Computed values

r2SCAN meta-GGA gives Y on Hf's site next to Y on Hf's site in HfO2 [Pca21] (remark: the host may rearrange around Y_Hf–Y_Hf(+2); the host may rearrange around Y_Hf(+1)) an E<sub>bind</sub> (Y<sub>Hf</sub><sup>+1</sup> + Y<sub>Hf</sub><sup>+1</sup> -> (Y<sub>Hf</sub>–Y<sub>Hf</sub>)<sup>+2</sup>, energy cost of separating the pair) of -0.21 eV. HSE06 hybrid DFT gives a boron vacancy paired with boron-site beryllium in c-BN (remark: Be_B–v_B(-4) may not be converged; Be_B–v_B can rearrange into a lower defect; v_B(-3) may not be converged) an E<sub>bind</sub> (Be<sub>B</sub><sup>-1</sup> + V<sub>B</sub><sup>-3</sup> -> (Be<sub>B</sub>–V<sub>B</sub>)<sup>-4</sup>, energy cost of separating the pair) of -2.32 eV.